Simulation summary

r2SCAN+rVV10 gives orthorhombic SrCu2GeSe4 (I222) a magnetic moment of 0.00 μB per formula unit.
DFT-r2SCAN predicts that L21 Fe2CoGa (Fm-3m) has a magnetic moment of 7.19 μB per formula unit.
PBE+U gives triclinic Na2Ni5Ge4O14 (P-1) (remark: another spin order may be lower) a total magnetic moment per formula unit of 2.0 μB.
DFT-r2SCAN predicts that Cu16Fe8CrSi7Se32 (C2) (remark: the magnetic order is undecided) has a total spin moment of 0.00 μB/formula unit.
DFT-r2SCAN gives orthorhombic Ag2CdSnTe2Se2 (Fmm2) a total spin moment of 0.00 μB/formula unit.
DFT-PBEsol gives CsCl-type FeSi a magnetic moment per formula unit of 0.00 μB.
OFR2 predicts that cubic YbP (Fm-3m) has a magnetic moment per formula unit of 0.00 μB.
DFT-r2SCAN gives AuCu3-type TbTl3 (remark: not the ground state) a total magnetic moment of 6.03 μB per formula unit.
DFT-PBEsol predicts that cubic Sn2RuTaO6 (Fm-3m) (remark: another spin order may be lower) has a net magnetic moment of 0.86 μB per formula unit.
DFT-r2SCAN gives Sn5Se7 (P21/m) a total spin moment of 0.00 μB per formula unit.
DFT-r2SCAN gives rhombohedral Tl2MnSnBr6 (R-3) (remark: another spin order may be lower) a total magnetic moment of 5.0 μB/formula unit.
r2SCAN+U predicts that Li4PdPuO6 (C2) has a net magnetic moment of 0.00 μB/formula unit.